First-principles data

## Na4(BrO3)(ClO3)3 (space group R3)
r2SCAN results
energy above hull: 125 meV/atom
cohesive energy: 2.88 eV/atom
density: 2.74 g/cm³

## Nb2V3Cr intermetallic (space group R-3m)
r2SCAN results
field gradient Vzz (Nb): -0.49 ×10²¹ V/m²
field gradient's asymmetry (Nb): 0.00
quadrupole coupling size (Nb): 3.78 MHz
highest NQR line (Nb): 0.630 MHz
field gradient Vzz (V): 1.56 ×10²¹ V/m²
field gradient's asymmetry (V): 0.29

## Ta5W (space group P4/mmm)
r2SCAN results
width of hyperbolic range: 0.00 eV
mean interband ε2 from 800 to 2500 nm: 22

## BaMg2LaFe (space group P4/mmm), Pmmm order
PBEsol+DMFT results
calculated band gap: 0.00 eV

## thulium(III) phosphate (TmPO4) (space group I4_1/amd), temperature: 300
Boltzmann equation in PET-OMat, on a structure that the potential relaxed and DFT didn't results
mean lattice thermal conductivity at 300 K by the Boltzmann equation in a learned potential: 12.61 W/(m K)
lattice thermal conductivity in its best direction at 300 K by the Boltzmann equation in a learned potential: 17.16 W/(m K)
lattice thermal conductivity in its worst direction at 300 K by the Boltzmann equation in a learned potential: 10.34 W/(m K)
ratio of the best direction's lattice thermal conductivity to the worst's at 300 K by the Boltzmann equation in a learned potential: 1.66
mean lattice thermal conductivity with one isotope of each element at 300 K by the Boltzmann equation in a learned potential: 12.63 W/(m K)
mean width of the phonons, as a share of their frequency, at 300 K by the Boltzmann equation in a learned potential: 1.13 %

## AgP2VS6, atomically thin sheet
LDA results
remark: not the ground state
density of states within about 0.4 eV of the Fermi level: 0.344 states/eV per atom
spin polarisation near the Fermi level: 14.24 %
largest spin moment on one atom: 0.761 μB

## SmHfZr4GeNbO16 (space group P222_1)
r2SCAN results
formation energy: -3.40 eV per atom

## HfIrPdZn intermetallic (space group I-4m2)
r2SCAN results
states at Fermi level with spin-orbit coupling: 0.27 per eV per atom